First-principles data

orthorhombic perovskite lanthanum indate by DFT-PBE → density 6.93 g/cm³, energy above competing phases 18 meV/atom, cohesive energy 5.67 eV/atom
NbCrSi in P-62m by DFT-PBE → lowest plasma frequency of any direction 1.59 eV, highest plasma frequency of any direction 2.40 eV, root-mean-square Fermi velocity 1.85 10⁵ m/s, resistivity times mean free path 27.3 10⁻¹⁶ Ω m², resistivity times mean free path, along the best axis 16.9 10⁻¹⁶ Ω m², resistivity times mean free path, along the worst axis 39.5 10⁻¹⁶ Ω m²
Li3Cu2P2 in P-4m2, tetragonal by DFT-r2SCAN → volume 13 Å³/atom
K2NaInBi2 in Ibam, orthorhombic by r2SCAN+rVV10 → bulk modulus 19 GPa
1T-hafnium diselenide in P-3m1, trigonal, 2D slab, 4L by PBE+D3(BJ) → cleavage energy 0.5 J/m2
AcSbTe3Se in P4/nmm, tetragonal by r2SCAN+rVV10, from the optical spectrum → plasma energy of the free electrons 7.05 eV
Pt2CuAl in I-4m2 by DFT-r2SCAN (remark: doubtful) → mean Fermi velocity 7.208 10⁵ m/s
L12 scandium trialuminide in Pm-3m, cubic, pressure: 10 GPa by DFT-PBEsol → lowest optical phonon at the zone centre (negative if imaginary) 278.7 cm⁻¹, electron-phonon coupling constant λ 0.158, electrons' mean free path at 300 K 29.33 nm
ScCu2 in I4/mmm, tetragonal by DFT-r2SCAN → formation energy -0.2 eV/atom
WTiN in Pmn21, orthorhombic by BLYP → volume 13 Å³/atom
CaZn2P2 in P-3m1, trigonal by DFT-r2SCAN → electronic permittivity 9.65, lowest optical vibration at Γ 92 cm⁻¹, highest vibration at Γ, with the longitudinal shift 342 cm⁻¹, polar coupling factor 1/ε∞ − 1/ε0 0.0465
ordered ZnS0.5Te0.5 in P3m1, trigonal by DFT-PBEsol → bulk modulus 60 GPa